[DFT-r2SCAN] LaAs3O9 [C222_1, #20]: electron effective mass along [100] = 0.59 m0, electron effective mass along c = 0.69 m0, electron effective mass along the b axis = 0.79 m0
[r2SCAN+U+rVV10] RbTl2MnBr6 [P1]: electron effective mass along an axis tilted 6 degrees from [10−1] = 1.0 m0, electron effective mass along an axis tilted 18 degrees from [111] = 4.7 m0, conduction-band effective mass 22° off the ac-plane normal = 27 m0
[r2SCAN+U+rVV10] KSr2TiCl8 [P2/m, #10]: conduction-band effective mass 15° off the bc-plane normal = 13 m0, conduction-band effective mass at 15° from the c axis = 17 m0, electron effective mass along the b axis = 32 m0
[r2SCAN+rVV10] K2SrCu2Cl6 [C2/m, #12]: electron effective mass along the b axis = 0.46 m0, conduction-band effective mass 9° off the bc-plane normal = 0.47 m0, conduction-band effective mass at 9° from the c axis = 0.58 m0
[DFT-r2SCAN] LiAmCl4 [I41/a]: ab-plane effective electron mass = 18 m0, electron effective mass along c = 26 m0
[r2SCAN+U+rVV10] FePdCl6 [C2/c, #15]: electron effective mass along the b axis = 6.6 m0, conduction-band effective mass 2° off the bc-plane normal = 27 m0
[DFT-r2SCAN] Ba3MgNb2O9 [P-3m1]: ab-plane effective electron mass = 0.94 m0, electron effective mass along c = 1.4 m0
[DFT-r2SCAN] Li2GaBO4 [I-4, #82]: ab-plane effective electron mass = 0.59 m0, electron effective mass along c = 0.50 m0
[r2SCAN+U+rVV10] FeAlBr6 [Cm]: electron effective mass along the b axis = 4.6 m0
[r2SCAN+rVV10] C3H3AgN2 [Pbca]: electron effective mass along [100] = 0.78 m0, electron effective mass along the b axis = 1.0 m0, electron effective mass along c = 19 m0
[r2SCAN+rVV10] Ba4PbBr10 [Immm]: electron effective mass along [100] = 0.70 m0, electron effective mass along the b axis = 1.2 m0
[DFT-r2SCAN] PrNHCl [P6_3mc, #186]: ab-plane effective electron mass = 0.87 m0, electron effective mass along c = 1.6 m0